With PBE0, we obtain for N on O's site next to interstitial H in monoclinic HfO2 (P21/c) an E_bind for (N_O-Hᵢ)²⁺ formed from N_O⁺ + Hᵢ⁺ (energy released on pairing) of 0.77 eV, an E_bind for (N_O-Hᵢ)⁰ formed from N_O⁻ + Hᵢ⁺ (energy released on pairing) of 0.94 eV and an E_bind for (N_O-Hᵢ)²⁻ formed from N_O⁻ + Hᵢ⁻ (energy released on pairing) of -0.11 eV. Calculations on the (Ga_Si–Mg_Si) defect complex in alpha-quartz silica (No. 154) with HSE06 (remark: Ga_Si–Mg_Si(-3) may not be converged) yield an E_bind for (Ga_Si-Mg_Si)³⁻ formed from Ga_Si⁻ + Mg_Si²⁻ (energy released on pairing) of -2.12 eV.